| compound | space group | theory | result |
|---|---|---|---|
| tetragonal CeRu4B4 | I4_1/acd, tetragonal | r²SCAN | convex hull distance ΔE_hull 0.0 meV atom⁻¹; cohesive energy 6.55 eV atom⁻¹; total density of states (TDOS) at E_F 0.13 per eV per atom; bare Sommerfeld coefficient 2.79 mJ/(mol K²); crystallographic density D_x 9.27 g/cc |
| CaB2C | P42/mbc | r²SCAN | convex hull distance ΔE_hull 68 meV atom⁻¹; cohesive energy 5.87 eV atom⁻¹; total density of states (TDOS) at E_F 0.24 per eV per atom; bare Sommerfeld coefficient 2.28 mJ/(mol K²); crystallographic density D_x 2.77 g/cc |
| BaCa2Rh | Cmcm | r²SCAN | convex hull distance ΔE_hull 43 meV atom⁻¹; cohesive energy 3.15 eV atom⁻¹; total density of states (TDOS) at E_F 0.60 per eV per atom; bare Sommerfeld coefficient 5.68 mJ/(mol K²); crystallographic density D_x 3.89 g/cc |
| monoclinic Fe7Ga3 | C2/m, monoclinic | r²SCAN | convex hull distance ΔE_hull 18 meV atom⁻¹; cohesive energy 4.22 eV atom⁻¹; total density of states (TDOS) at E_F 0.42 per eV per atom; bare Sommerfeld coefficient 9.8 mJ/(mol K²); crystallographic density D_x 8.06 g/cc |
| PuNiC2 | Amm2 | r²SCAN | convex hull distance ΔE_hull 0.0 meV atom⁻¹; cohesive energy 6.01 eV atom⁻¹; total density of states (TDOS) at E_F 0.46 per eV per atom; bare Sommerfeld coefficient 4.36 mJ/(mol K²); crystallographic density D_x 10.69 g/cc; E_form (SOC) -0.225 eV atom⁻¹ |
| trigonal V4Ga2CN | P-3m1, trigonal | r²SCAN | convex hull distance ΔE_hull 5 meV atom⁻¹; cohesive energy 5.32 eV atom⁻¹; total density of states (TDOS) at E_F 0.56 per eV per atom; bare Sommerfeld coefficient 10.48 mJ/(mol K²); crystallographic density D_x 6.59 g/cc |
| Ni2Si3 | P63/mmc | r²SCAN | convex hull distance ΔE_hull 15 meV atom⁻¹; cohesive energy 5.05 eV atom⁻¹; total density of states (TDOS) at E_F 0.27 per eV per atom; bare Sommerfeld coefficient 3.15 mJ/(mol K²); crystallographic density D_x 5.22 g/cc |
| tetragonal Ru2ZrGa | P4/mmm, tetragonal | r²SCAN | convex hull distance ΔE_hull 35 meV atom⁻¹; cohesive energy 5.85 eV atom⁻¹; total density of states (TDOS) at E_F 0.47 per eV per atom; bare Sommerfeld coefficient 4.44 mJ/(mol K²); crystallographic density D_x 9.77 g/cc |
| tetragonal Cu2AuAsSe4 | I-42m, tetragonal | r²SCAN | convex hull distance ΔE_hull 67 meV atom⁻¹; cohesive energy 3.13 eV atom⁻¹; total density of states (TDOS) at E_F 0.15 per eV per atom; bare Sommerfeld coefficient 2.80 mJ/(mol K²); crystallographic density D_x 6.56 g/cc; E_form (SOC) -0.103 eV atom⁻¹ |
| orthorhombic La2Pt9Ga | Cmmm, orthorhombic | r²SCAN | convex hull distance ΔE_hull 0.0 meV atom⁻¹; cohesive energy 6.06 eV atom⁻¹; total density of states (TDOS) at E_F 0.49 per eV per atom; bare Sommerfeld coefficient 13.9 mJ/(mol K²); crystallographic density D_x 15.67 g/cc; E_form (SOC) -0.875 eV atom⁻¹ |
| tetragonal Ba2AgZn | P4/mmm, tetragonal | r²SCAN | convex hull distance ΔE_hull 43 meV atom⁻¹; cohesive energy 2.29 eV atom⁻¹; total density of states (TDOS) at E_F 0.96 per eV per atom; bare Sommerfeld coefficient 9.00 mJ/(mol K²); crystallographic density D_x 5.47 g/cc |
| La10Sn3Ge3 | P-62m | r²SCAN | convex hull distance ΔE_hull 54 meV atom⁻¹; cohesive energy 4.60 eV atom⁻¹; total density of states (TDOS) at E_F 0.68 per eV per atom; bare Sommerfeld coefficient 25.6 mJ/(mol K²); crystallographic density D_x 6.27 g/cc; E_form (SOC) -0.810 eV atom⁻¹ |
| Ta5Nb4Au2 | P-1 | r²SCAN | convex hull distance ΔE_hull 75 meV atom⁻¹; cohesive energy 6.61 eV atom⁻¹; total density of states (TDOS) at E_F 0.88 per eV per atom; bare Sommerfeld coefficient 22.9 mJ/(mol K²); crystallographic density D_x 14.18 g/cc; E_form (SOC) -0.045 eV atom⁻¹ |
| tetragonal Co2AlGe | P4/mmm, tetragonal | r²SCAN | convex hull distance ΔE_hull 77 meV atom⁻¹; cohesive energy 4.47 eV atom⁻¹; total density of states (TDOS) at E_F 0.29 per eV per atom; bare Sommerfeld coefficient 2.68 mJ/(mol K²); crystallographic density D_x 7.77 g/cc |
| rhombohedral Ta6Fe7 | R-3m, rhombohedral | r²SCAN | convex hull distance ΔE_hull 0.0 meV atom⁻¹; cohesive energy 6.28 eV atom⁻¹; total density of states (TDOS) at E_F 0.78 per eV per atom; bare Sommerfeld coefficient 23.8 mJ/(mol K²); crystallographic density D_x 13.21 g/cc; E_form (SOC) -0.100 eV atom⁻¹ |
| orthorhombic YCo6Sn6 | Immm, orthorhombic | r²SCAN | convex hull distance ΔE_hull 105 meV atom⁻¹; cohesive energy 4.05 eV atom⁻¹; total density of states (TDOS) at E_F 0.51 per eV per atom; bare Sommerfeld coefficient 15.7 mJ/(mol K²); crystallographic density D_x 8.79 g/cc; E_form (SOC) -0.042 eV atom⁻¹ |
| cubic Mg6Ni16As7 | Fm-3m, cubic | r²SCAN | convex hull distance ΔE_hull 8 meV atom⁻¹; cohesive energy 3.96 eV atom⁻¹; total density of states (TDOS) at E_F 0.42 per eV per atom; bare Sommerfeld coefficient 29.0 mJ/(mol K²); crystallographic density D_x 7.16 g/cc |
| PaHI2 | R3m | r²SCAN+rVV10 | convex hull distance ΔE_hull 0.0 meV atom⁻¹; cohesive energy 3.99 eV atom⁻¹; total density of states (TDOS) at E_F 0.06 per eV per atom; bare Sommerfeld coefficient 0.56 mJ/(mol K²); crystallographic density D_x 7.38 g/cc; E_form (SOC) -0.938 eV atom⁻¹ |
| monoclinic Y6Ga2S3 | C2/m, monoclinic | r²SCAN | convex hull distance ΔE_hull 87 meV atom⁻¹; cohesive energy 5.03 eV atom⁻¹; total density of states (TDOS) at E_F 0.54 per eV per atom; bare Sommerfeld coefficient 14.0 mJ/(mol K²); crystallographic density D_x 4.72 g/cc |
| orthorhombic Ni3PtZn4 | Pmmm, orthorhombic | r²SCAN | convex hull distance ΔE_hull 15 meV atom⁻¹; cohesive energy 3.53 eV atom⁻¹; total density of states (TDOS) at E_F 0.27 per eV per atom; bare Sommerfeld coefficient 5.12 mJ/(mol K²); crystallographic density D_x 10.68 g/cc; E_form (SOC) -0.332 eV atom⁻¹ |
| orthorhombic ScZn2Al | Amm2, orthorhombic | r²SCAN | convex hull distance ΔE_hull 48 meV atom⁻¹; cohesive energy 3.00 eV atom⁻¹; total density of states (TDOS) at E_F 0.50 per eV per atom; bare Sommerfeld coefficient 4.72 mJ/(mol K²); crystallographic density D_x 5.13 g/cc |
| monoclinic Ba4Mg3Ga2 | C2/m, monoclinic | r²SCAN | convex hull distance ΔE_hull 69 meV atom⁻¹; cohesive energy 2.31 eV atom⁻¹; total density of states (TDOS) at E_F 0.65 per eV per atom; bare Sommerfeld coefficient 13.86 mJ/(mol K²); crystallographic density D_x 3.86 g/cc |
| CeAm2O6 | P-3m1 | r²SCAN | convex hull distance ΔE_hull 11 meV atom⁻¹; cohesive energy 6.13 eV atom⁻¹; total density of states (TDOS) at E_F 0.58 per eV per atom; bare Sommerfeld coefficient 12.24 mJ/(mol K²); crystallographic density D_x 10.15 g/cc; E_form (SOC) -3.373 eV atom⁻¹ |
| orthorhombic Ba3Pd | Cmcm, orthorhombic | r²SCAN+rVV10 | convex hull distance ΔE_hull 29 meV atom⁻¹; cohesive energy 3.07 eV atom⁻¹; total density of states (TDOS) at E_F 0.62 per eV per atom; bare Sommerfeld coefficient 5.88 mJ/(mol K²); crystallographic density D_x 4.80 g/cc |